Simulation summary

Rb5Nb3OF18 (I4cm) was studied in r²SCAN, where its ΔEf equals -3.37 eV atom⁻¹.
CuF3 (Im-3) was studied in r²SCAN, where its ΔEf equals -1.65 eV atom⁻¹.
Within GGA-PBEsol, RuNiSn4 (R-3m) is found to have a ΔEf of -0.17 eV atom⁻¹.
ScZrZn4 (Immm) was studied in r²SCAN, where its ΔEf equals -0.37 eV atom⁻¹.